Simulation summary

Formula & Symmetry & Theory & Remark & Result \\
\hline
HfSbTe₄ & No. 12 & rev-vdW-DF2 & - & unit-cell volume (Z = 2) 377.2 Å³ \\
Cu₅InSe₄ & No. 7 & r2SCAN+rVV10 & - & conventional cell volume (Z = 2) 393.0 Å³ \\
Co5MoSi4 & P4/mmm & DFT (r2SCAN) & doubtful & volume of the unit cell 109.2 Å³; number of atoms in the cell 10 \\
Cu₃K₃P₂ & No. 166 & DFT (r2SCAN) & - & cell volume (hexagonal axes) 555.1 Å³; number of atoms in the cell 24 \\
O₄TaY & No. 4 & MACE-MPA-0 (machine-learned potential) & - & unit-cell volume (12 atoms) 147.6 Å³; volume per atom 12.30 Å³ \\
Al₃CuNiPtZr₃ & No. 174 & DFT-PBEsol & - & cell volume V 147.6 Å³; number of atoms in the cell 9 \\
La2NiNpS5 & Cmc21 & DFT (r2SCAN) & - & volume of the unit cell (Z = 4) 805.0 Å³; volume per atom 22.36 Å³ \\
LuMn₂O₆Sc & No. 164 & MACE-MPA-0 (machine-learned potential) & - & cell volume V (10 atoms) 121.6 Å³ \\
Cl₂K & No. 139 & r2SCAN+D4 & - & unit cell volume 378.0 Å³; number of atoms in the cell 12 \\
hexagonal diamond Sn & No. 194 & DFT-PBE & - & volume of the conventional unit cell 147.0 Å³; number of atoms in the cell 4 \\
Lu₆O₁₂W & No. 148 & PET-OMAD-S (machine-learned potential) & - & conventional cell volume (hexagonal axes) 734.5 Å³; number of atoms in the cell 57 \\
B₄O₅S & No. 1 & r2SCAN+D4 & - & unit cell volume 126.9 Å³; number of formula units Z 1 \\
B₈FeV₁₁ & No. 10 & DFT (r2SCAN) & - & cell volume V (Z = 1) 193.6 Å³; volume per atom 9.680 Å³ \\
HOScSe & No. 11 & DFT (r2SCAN) & - & volume of the unit cell (8 atoms) 115.1 Å³; volume per atom 14.38 Å³ \\
Al4AsSb3 & P3m1 & DFT-PBEsol & - & unit cell volume 220.2 Å³; number of formula units Z 1 \\
Li3TaO4 & Pmn21 & PET-OMat-S (machine-learned potential) & - & cell volume (16 atoms) 186.1 Å³ \\
cubic Li₃Sb & - & DFT-PBEsol & - & unit cell volume 272.6 Å³; number of atoms in the cell 16 \\
Bi₃O₇Sr & No. 62 & DFT (r2SCAN) & - & unit cell volume (44 atoms) 721.2 Å³; volume per atom 16.39 Å³ \\
Al₈S₃Se₃Te₂ & No. 156 & PET-OMat-S+D3(BJ) (machine-learned potential) & - & cell volume 392.5 Å³; number of formula units Z 1; volume per atom 24.53 Å³ \\
InLaNiRh & No. 51 & r2SCAN+rVV10 & - & volume of the unit cell 159.9 Å³; number of formula units Z 2; volume per atom 19.99 Å³ \\
KSrWNbO6 & F-43m & DFT (r2SCAN) & - & unit-cell volume 507.7 Å³; number of formula units Z 4; volume per atom 12.69 Å³ \\
LiSi₄Te & No. 164 & r2SCAN+rVV10 & - & cell volume V 257.5 Å³; number of atoms in the cell 12; volume per atom 21.46 Å³ \\
BaCdClP & No. 160 & rev-vdW-DF2 & - & unit cell volume (hexagonal axes) 351.2 Å³; number of atoms in the cell 12 \\
Al₆MnSi₂ & No. 189 & DFT (LDA) & - & volume of the unit cell (Z = 1) 132.2 Å³ \\